DFT results

1. YPdAl4 (Cmcm): r²SCAN stiffness matrix element C11 172 GPa, stiffness matrix element C12 51.1 GPa, stiffness matrix element C13 74.8 GPa, stiffness matrix element C22 204 GPa, stiffness matrix element C23 59.9 GPa, stiffness matrix element C33 138 GPa
2. CuY₂Si₂ (C2/m, #12): r²SCAN stiffness matrix element C44 80.9 GPa, stiffness matrix element C55 58.3 GPa, stiffness matrix element C66 77.0 GPa, stiffness matrix element C15 -5.8 GPa, stiffness matrix element C25 8.2 GPa, stiffness matrix element C35 10.6 GPa
3. Al₄ZnO₇ (C2/c, #15): r²SCAN stiffness matrix element C44 88.6 GPa, stiffness matrix element C55 83.7 GPa, stiffness matrix element C66 31.3 GPa, stiffness matrix element C15 25.2 GPa, stiffness matrix element C25 11.2 GPa, stiffness matrix element C35 -24.3 GPa
4. C₁₂H₁₈MnO₁₄S₂ (P-1, #2): r2SCAN+U+rVV10 stiffness matrix element C24 2.2 GPa, stiffness matrix element C25 1.9 GPa, stiffness matrix element C26 3.9 GPa, stiffness matrix element C34 13.3 GPa, stiffness matrix element C35 -5.3 GPa, stiffness matrix element C36 5.7 GPa
5. Ti6NbZn (P4/mmm): r²SCAN stiffness matrix element C11 122 GPa, stiffness matrix element C12 90.7 GPa, stiffness matrix element C13 89.9 GPa, stiffness matrix element C33 138 GPa, stiffness matrix element C44 57.9 GPa, stiffness matrix element C66 36.4 GPa
6. Zr₃Se (P4₂/n, #86): r²SCAN stiffness matrix element C16 -3.8 GPa
7. Mn₁₃Er₁₀C₁₈ (I-43m, #217): r²SCAN stiffness matrix element C11 317 GPa, stiffness matrix element C12 68.6 GPa, stiffness matrix element C44 90.6 GPa
8. Zr5Pt (Cmmm): r²SCAN stiffness matrix element C44 51.5 GPa, stiffness matrix element C55 29.2 GPa, stiffness matrix element C66 41.5 GPa
9. Sn₆Fe₆Lu (P6/mmm, #191): r²SCAN stiffness matrix element C11 202 GPa, stiffness matrix element C12 61.3 GPa, stiffness matrix element C13 42.7 GPa, stiffness matrix element C33 253 GPa, stiffness matrix element C44 47.6 GPa
10. C₄H₄O₄ (Pc, #7): r2SCAN+rVV10 stiffness matrix element C46 9.1 GPa
11. MgZnS2 (Cm): r²SCAN stiffness matrix element C46 -1.1 GPa
12. MoSr₃N₄ (C2/c, #15): r²SCAN stiffness matrix element C11 121 GPa, stiffness matrix element C12 51.8 GPa, stiffness matrix element C13 44.3 GPa, stiffness matrix element C22 131 GPa, stiffness matrix element C23 44.5 GPa, stiffness matrix element C33 134 GPa
13. C6H4Ag2N8 (Pna21): r2SCAN+rVV10 stiffness matrix element C11 74.5 GPa, stiffness matrix element C12 11.9 GPa, stiffness matrix element C13 36.5 GPa, stiffness matrix element C22 25.0 GPa, stiffness matrix element C23 20.9 GPa, stiffness matrix element C33 71.4 GPa
14. WP₃O₉ (Cc, #9): r2SCAN+U stiffness matrix element C44 37.8 GPa, stiffness matrix element C55 33.1 GPa, stiffness matrix element C66 41.7 GPa, stiffness matrix element C15 -15.4 GPa, stiffness matrix element C25 7.5 GPa, stiffness matrix element C35 3.9 GPa
15. Ru₄La₃Ge₄ (I-43m, #217): r²SCAN stiffness matrix element C11 194 GPa, stiffness matrix element C12 96.8 GPa, stiffness matrix element C44 40.9 GPa
16. double perovskite Sc₂MnNiO₆: r2SCAN+U stiffness matrix element C46 0.7 GPa